{"formula": "ordered Mg0.25Zn0.75Se", "sg": "I-42m", "case": "self-trapped hole (STH)", "xc": "DFT (r2SCAN)", "remark": "no self-trapped carrier was found", "energy gain upon self-trapping [eV]": 0.00}
{"formula": "ZnTbRbTe3", "sg": "Cmcm", "xc": "r²SCAN+rVV10", "hole eff. mass (a direction) [m_e]": 0.18, "m_h* (∥ c) [m_e]": 1.6, "hole effective mass along [010] [m_e]": 1.9}
{"formula": "PbAlO(BO3)", "sg": "Pnma", "xc": "SCAN", "K_0 [GPa]": 92}
{"formula": "Pt5Ta", "sg": "Cmmm", "xc": "hybrid DFT (HSE06)", "lowest Γ-point phonon frequency excluding acoustic modes (imaginary reported as negative) [1/cm]": 95.43}
{"formula": "Ga2Cr", "sg": "P6/mmm", "xc": "MACE-MPA-0 (machine-learned potential)", "E_form [eV per atom]": 0.1}
{"formula": "CoZrSi", "sg": "P4/nmm", "xc": "DFT (r2SCAN)", "G [GPa]": 105, "elastic modulus (E) [GPa]": 256, "ν": 0.21, "crystallographic density D_x [g/cm3]": 6.60, "bulk modulus [GPa]": 149, "A_U": 0.48}
{"formula": "Ga4BaO7", "sg": "P6_3/m", "case": "at a temperature of 300 K", "xc": "DFT (r2SCAN)", "κ_L,a [W/mK]": 5.9, "b-axis lattice thermal conductivity [W/mK]": 5.9, "lattice thermal conductivity along the c axis [W/mK]": 5.6}
{"formula": "TiTa4Nb4", "sg": "I4/mmm", "xc": "DFT (r2SCAN)", "average QTAIM charge of Ti [e]": 0.96, "average QTAIM charge of Ta [e]": -0.26, "average QTAIM charge of Nb [e]": 0.02}
{"formula": "Pt2Ti5C3", "sg": "R-3m", "xc": "DFT (r2SCAN)", "Ti 3d contribution to N(E_F) in states per eV per Ti atom": 0.88, "Pt 5d contribution to N(E_F) in states per eV per Pt atom": 0.33, "C 2p contribution to N(E_F) in states per eV per C atom": 0.10}
{"formula": "Ba2SeO5", "sg": "I4mm", "xc": "diffusion Monte Carlo on cohesion (with LDA's fixed nodes, against r²SCAN)", "DMC correction to E_coh [eV per atom]": -0.09}
{"formula": "MoSr3O6", "sg": "P2_1/c", "case": "electrons in the conduction band", "xc": "HSE06+SOC", "Seebeck coefficient S at T = 300 K and doping concentration 1e+18 cm⁻³ [μV K⁻¹]": -542, "Seebeck coefficient S at T = 300 K and doping concentration 1e+19 cm⁻³ [μV K⁻¹]": -347, "Seebeck coefficient S at T = 300 K and doping concentration 1e+20 cm⁻³ [μV K⁻¹]": -182, "Seebeck coefficient S at T = 300 K and doping concentration 1e+21 cm⁻³ [μV K⁻¹]": -76}
{"formula": "Be2CsF5", "sg": "C2", "xc": "DFT (r2SCAN)", "convex hull distance ΔE_hull [meV per atom]": 0.0, "cohesive energy [eV per atom]": 5.03, "crystallographic density D_x [g/cm3]": 3.27}
{"formula": "Al4BaSe7", "sg": "Pc", "case": "geometry from r2SCAN plus rVV10 nonlocal correlation", "xc": "r²SCAN0", "computed minimum direct band gap [eV]": 4.32}
{"formula": "Ba3Ga2Ge4O14", "sg": "P321", "xc": "DFT (r2SCAN)", "K_0 [GPa]": 111}
{"formula": "Ti3N2(11-26) surface", "sg": "R-3c", "xc": "DFT (PBEsol)", "E_surf [J m⁻²]": 2.6}
{"formula": "Ga3Ba", "sg": "P6_3/mmc", "xc": "DFT (r2SCAN)", "bare Drude plasma energy [eV]": 4.19, "smallest eigenvalue of the unscreened plasma frequency tensor [eV]": 2.39, "lowest bulk plasmon energy [eV]": 10.87, "LSPR quality factor −ε′/ε″ (λ = 633 nm)": 0.18, "solar absorptivity of the opaque material [%]": 44}